DFT results

Q: What does r2SCAN+rVV10 shifted to the HSE06 gap give for Zr(HPO3)2 (P-3m1)?
A: The refractive index at long wavelengths is 1.70, the electronic permittivity is 2.90, the refractive index at 589 nm is 1.72, the birefringence at long wavelengths is 0.066, the birefringence at 589 nm is 0.070 and the Abbe number is 49.

Q: What does DFT-PBEsol give for Co2NiGeSi2 (P4mm) (lattice parameters set to RuCo2GeSi2 values)?
A: The lowest optical phonon at the zone centre (negative if imaginary) is 65.20 cm⁻¹.

Task: estimate the DFT-HSE06 result for TaNbPt (Fmmm).
Answer: calculated band gap 0.00 eV

Task: estimate the r2SCAN+rVV10 result for C6H9NO6 (Cc).
Answer: gap slope with pressure -39.9 meV/GPa, calculated gap slope with log volume 0.86 eV, calculated least direct gap slope with log volume 0.63 eV and hydrostatic bulk modulus 21.5 GPa